DFT results

| Compound | Space group | Theory | Result |
|---|---|---|---|
| Ba5Bi2O2 | P4/mmm | r2SCAN+rVV10 | cell volume (Z = 1) 304.8 Å³ |
| α-Ti | P6_3/mmc | PET-MAD-S 1.6 (machine-learned potential) | unit cell volume 34.88 Å³; number of atoms in the cell 2; volume per atom 17.44 Å³ |
| AuP5O13 | Pc | r2SCAN+rVV10 | unit cell volume 953.0 Å³; number of atoms in the cell 76; volume per atom 12.54 Å³ |
| InGaZnO4 | R3m | r2SCAN+D3(BJ) | volume of the conventional unit cell (hexagonal axes, 21 atoms) 242.6 Å³ |
| GaP | - | revPBE | unit cell volume 170.3 Å³; number of formula units Z 4 |
| Ti6In2CN | Fm-3m | DFT-r2SCAN | unit cell volume 597.4 Å³; number of atoms in the cell 40 |
| Ba3Li2ZnCd3Ga6 | C2 | PET-OMAD-S (machine-learned potential) | volume of the unit cell 700.4 Å³; number of formula units Z 2 |
| Cs2TlCuSiTe4 | P2_12_12_1 | DFT-HSE06 | volume of the unit cell (36 atoms) 1407 Å³; volume per atom 39.08 Å³ |
| WSe2 | P4_2/mnm | PET-OMAD-S (machine-learned potential) | unit cell volume (Z = 2) 126.0 Å³; volume per atom 21.00 Å³ |
| HfZrSe4 | P-3m1 | r2SCAN+rVV10 | cell volume V (6 atoms) 152.5 Å³ |
| wurtzite GaN | P63mc | DFT-PBEsol | volume of the conventional unit cell (4 atoms) 45.44 Å³; volume per atom 11.36 Å³ |
| hexagonal GaTe | P6_3/mmc | PBEsol+D3(BJ) | volume of the conventional unit cell 224.5 Å³; number of atoms in the cell 8 |
| Ca3PdAg2 | P4/mmm | DFT-r2SCAN | unit cell volume (6 atoms) 142.8 Å³; volume per atom 23.80 Å³ |
| Si3GeO8 | P2 | DFT-PBEsol | unit cell volume 96.90 Å³; number of formula units Z 1 |
| Ba2Pt3AgSn4 | P-4m2 | MS-PBEl | unit cell volume 244.7 Å³; number of formula units Z 1 |
| KLaNb2O6 | P4/mmm | SevenNet-l3i5 (machine-learned potential) | volume of the conventional unit cell 136.3 Å³; number of formula units Z 1; volume per atom 13.63 Å³ |